First-principles data

| crystal | symmetry | theory | result |
|---|---|---|---|
| intermetallic Ti₂Mo | No. 139 | r2SCAN+rVV10 | unit cell volume 98.02 Å³; number of atoms in the cell 6; volume per atom 16.34 Å³ |
| TiScSbO₆ | No. 149 | r2SCAN | unit cell volume 102.9 Å³; number of formula units Z 1 |
| TiRuNiAl | P4mm | PET-OMat-S (machine-learned potential) | unit cell volume 54.22 Å³; number of atoms in the cell 4 |
| MgCdZn₂S₄ (magnesium cadmium zinc sulfide) | No. 38 | PBEsol | unit cell volume 341.2 Å³; number of formula units Z 2 |
| BaBiS3 | Imma | PBEsol | unit cell volume 550.0 Å³; number of formula units Z 4 |
| cesium bismuth bromide perovskite | - | PBEsol | unit cell volume (14 atoms) 531.8 Å³ |
| CoRu₃Si₄ (cobalt ruthenium silicide) | No. 6 | PBE | unit cell volume (Z = 1) 105.8 Å³ |
| SiSn | F-43m | r2SCAN | unit cell volume 217.5 Å³; number of formula units Z 4; volume per atom 27.19 Å³ |
| PVO₄ | No. 63 | PBEsol | unit cell volume 243.9 Å³; number of atoms in the cell 24 |
| CdRh2In | Fm-3m | HSE06 | unit cell volume 259.6 Å³; number of formula units Z 4 |
| MoPt2-type Ni₂Cr | - | PBE | unit cell volume (6 atoms) 65.03 Å³ |
| Hg₄S₃Se | No. 6 | PET-MAD-S 1.6 (machine-learned potential) | unit cell volume 216.3 Å³; number of formula units Z 1 |